Calculated properties

We ran r2SCAN+rVV10 on LiSbSr (space group Pnma) (gap: HSE06, wavelength: 589, thickness: 500) and found that its calculated EP at the smallest direct gap is 0.00 eV. We ran r2SCAN+rVV10 on SnSb2Te4 (space group R-3m) and found that its calculated EP at the smallest direct gap is 0.56 eV. We ran DFT (r2SCAN) on F6SiTl2 (space group Fm-3m) (gap: HSE06, wavelength: 589, thickness: 500) and found that its calculated EP at the smallest direct gap is 4.21 eV. When AgCl6Rb2Sc (space group Fm-3m) is calculated with r2SCAN+rVV10, the calculated EP at the smallest direct gap is 0.28 eV.